We ran r2SCAN+rVV10 on Ba1 Sb1 Sr1 (space group I4/mmm) and found that its unit-cell volume (Z = 4) is 483.0 Å³. We ran rev-vdW-DF2 on S4 Se6 Sn5 (space group P-3m1) and found that its unit cell volume is 374.0 Å³, its number of formula units Z is 1 and its volume per atom is 24.93 Å³. We ran LDA on rock-salt ScS and found that its unit cell volume is 132.4 Å³ and its number of formula units Z is 4. When S2 Zn1 (space group P6_3/mmc) is calculated with r2SCAN+rVV10, the volume of the unit cell (6 atoms) is 122.0 Å³. When Hf1 Mo1 Si2 Zr1 (space group Cmmm) is calculated with r2SCAN+SOC, the unit cell volume (Z = 4) is 336.9 Å³. We ran r2SCAN on Eu2 Ge2 O7 (space group C2/m) and found that its volume of the conventional unit cell (22 atoms) is 324.1 Å³. When Cu1 Lu1 S2 (space group P-42_1m) is calculated with r2SCAN, the volume of the unit cell is 154.9 Å³ and the number of atoms in the cell is 8. When Ni2 Se3 (space group R-3) is calculated with PBEsol, the cell volume V (hexagonal axes) is 497.3 Å³, the number of atoms in the cell is 30 and the volume per atom is 16.58 Å³. We ran PET-OMat-S (machine-learned potential) on VTa2C2 (space group Immm) and found that its unit cell volume (Z = 2) is 121.9 Å³. We ran r2SCAN+U on Be1 Co1 O4 Si1 (space group I-4) and found that its conventional cell volume (14 atoms) is 143.8 Å³ and its volume per atom is 10.27 Å³. When Fe4 Pd1 Rh3 (space group P4/mmm) is calculated with r2SCAN, the unit cell volume is 108.3 Å³ and the number of formula units Z is 1. When Ag1 Mo5 (space group C2/m) is calculated with PBEsol, the unit cell volume is 186.4 Å³ and the number of atoms in the cell is 12. When As2 Pd1 Y2 (space group P6_3/mmc) is calculated with r2SCAN, the unit cell volume is 220.9 Å³, the number of atoms in the cell is 10 and the volume per atom is 22.09 Å³. When C2 Pb1 Si9 (space group P3m1) is calculated with r2SCAN+rVV10, the unit cell volume (Z = 1) is 228.2 Å³. We ran rev-vdW-DF2 on Ge2 Sc2 Te5 (space group P-3m1) and found that its unit cell volume (Z = 1) is 256.8 Å³. When Ca1 Pt3 Ti2 (space group P4/mmm) is calculated with SevenNet-0 (machine-learned potential) (remark: doubtful: it relaxed to a cell whose proportions differ from the given one's by over 8%), the unit-cell volume (Z = 1) is 107.1 Å³ and the volume per atom is 17.85 Å³. When C1 N3 Ta1 W3 (space group Pmm2) is calculated with LDA, the unit cell volume is 81.01 Å³, the number of formula units Z is 1 and the volume per atom is 10.13 Å³. When Cu2 S1 Te1 (space group R3m) is calculated with HSE06, the volume of the unit cell (hexagonal axes) is 498.2 Å³ and the number of formula units Z is 6. We ran PBEsol on TaCo (space group P4/nmm) and found that its volume of the conventional unit cell is 55.45 Å³ and its number of atoms in the cell is 4. We ran PET-OMAD-S (machine-learned potential) on N3 V2 (space group P-3m1) and found that its cell volume V (Z = 1) is 41.19 Å³. When Fe2Ni4SeS3 (space group Cm) is calculated with PET-OMat-S (machine-learned potential), the cell volume is 252.7 Å³ and the number of formula units Z is 2. When Ag1 Pt4 Zn3 (space group I4/mmm) is calculated with r2SCAN, the unit cell volume (Z = 2) is 235.9 Å³. When NiGaF5 (space group C2221) is calculated with r2SCAN+U, the volume of the unit cell is 1534 Å³ and the number of atoms in the cell is 140. We ran PBEsol on Fe1 Mg3 Mn2 Pt6 (space group Cmmm) (remark: not the ground state; doubtful: it relaxed to a cell whose proportions differ from the given one's by over 8%) and found that its unit cell volume is 353.9 Å³ and its number of formula units Z is 2.